Calculated properties

We ran GGA-PBEsol on Au2USi2 in P4/nmm, #129 (remark: not the ground state) and found that its net spin moment is 0.52 μ_B/atom. We ran rev-vdW-DF2 on Sn2MgF6 in Pmn21, #31 and found that its net spin moment is 0.00 μ_B/atom. When Pd2S3 in Pmmn is calculated with vdW-DF-cx, the net spin moment is 0.00 μ_B/atom. We ran r2SCAN meta-GGA on RuK2Cs2O4 in C2/m, #12 and found that its net spin moment is 0.00 μ_B/atom. When InPdTi in Cmcm, #63 is calculated with r2SCAN meta-GGA, the net spin moment is 0.00 μ_B/atom. When SnRuCoMn in Pmmm, #47 is calculated with AM05, the net spin moment is 1.02 μ_B/atom. When MoVLiO4Cl in P21/m, #11 is calculated with r2SCAN+U, the net spin moment is 0.00 μ_B/atom. We ran r2SCAN meta-GGA on the (11-20) surface of BaScIrO6 in P312 (5.3 Å film) and found that its net spin moment is 0.00 μ_B/atom. When V7Ge in Pm-3, #200 is calculated with r2SCAN+rVV10, the net spin moment is 0.00 μ_B/atom. We ran r2SCAN meta-GGA on τ-MnAl in P4/mmm and found that its net spin moment is 0.00 μ_B/atom. We ran HSE06 hybrid DFT on NiFeZr4 in P4/mmm, #123 and found that its net spin moment is 0.51 μ_B/atom. When PuMnO4 in Cmmm, #65 is calculated with r2SCAN+U, the net spin moment is 1.17 μ_B/atom. When SnIn2La2 in Cmcm, #63 is calculated with r2SCAN meta-GGA, the net spin moment is 0.08 μ_B/atom. When MnRb2CsO4 in I-4, #82 (constrained to the CsRb2ReO4 lattice) is calculated with r2SCAN meta-GGA, the net spin moment is 0.25 μ_B/atom. When Na3PaV2Te6 in C2/m is calculated with r2SCAN+rVV10, the net spin moment is 0.50 μ_B/atom. When MnHfSb2 in P-3m1, #164 is calculated with GGA-PBEsol, the net spin moment is 0.81 μ_B/atom. We ran r2SCAN meta-GGA on Al2F7 in R3m and found that its net spin moment is 0.00 μ_B/atom. We ran r2SCAN meta-GGA on CaMn4Ge6 in I-42m and found that its net spin moment is 0.00 μ_B/atom. When Cr3Co in Pm-3n is calculated with r2SCAN+SOC, the net spin moment is 0.65 μ_B/atom. We ran r2SCAN+rVV10 on LaSnTaO6 in Pc and found that its net spin moment is 0.00 μ_B/atom. When PuClF2 in Cmcm, #63 is calculated with r2SCAN meta-GGA, the net spin moment is 1.25 μ_B/atom. When Mo2WO6 in P-31m, #162 is calculated with r2SCAN+U, the net spin moment is 0.00 μ_B/atom. When Sr2V3O18Se5 in Pnma, #62 is calculated with GGA-PBE (remark: in its own antiferromagnetic order), the net spin moment is 0.00 μ_B/atom. We ran r2SCAN meta-GGA on Hg2CuF8 in C2/m, #12 and found that its net spin moment is 0.00 μ_B/atom. When ZnMg8N6 in P63/mcm, #193 is calculated with HSE06 hybrid DFT, the net spin moment is 0.00 μ_B/atom. We ran AM05 on orthorhombic MnCoSi in Pnma (+3% biaxial strain in the (001) plane) and found that its net spin moment is 1.15 μ_B/atom. When Ga2Ti2Fe in P4/mbm, #127 is calculated with DFT-LDA, the net spin moment is 0.16 μ_B/atom. When Fe5W2SiB2 in P4/mbm, #127 is calculated with r2SCAN meta-GGA, the net spin moment is 0.00 μ_B/atom. We ran HISS on MoLaO4 in I41/amd, #141 and found that its net spin moment is 0.17 μ_B/atom. We ran r2SCAN meta-GGA on Ga3Pd2Ce in P6/mmm, #191 and found that its net spin moment is 0.00 μ_B/atom. When Pd2EuP2 in I4/mmm, #139 is calculated with r2SCAN meta-GGA, the net spin moment is 0.00 μ_B/atom. When LiCuO2 in R-3m is calculated with r2SCAN+U+rVV10, the net spin moment is 0.00 μ_B/atom.